Computed values

NaZr$_2$TiF$_{11}$ (C2/m, no. 12) by r2SCAN+U → average spin moment per Ti atom including induced moments 2 Bohr magnetons